DFT results

Q: What does WC give for Ga1 Hf2 Si3 [R-3m]?
A: The cell volume V (hexagonal axes, 18 atoms) is 281.6 Å³.

Task: estimate the optB88-vdW result for Sc2Y [I4/mmm].
Answer: cell volume V (Z = 2) 158.3 Å³

Q: What does MACE-MPA-0 (machine-learned potential) give for C15 CaPt2 [Fd-3m]?
A: The conventional cell volume is 456.0 Å³ and the number of formula units Z is 8.

Task: estimate the DFT-PBEsol result for In4N3F3 [C2].
Answer: cell volume V (20 atoms) 280.7 Å³ and volume per atom 14.04 Å³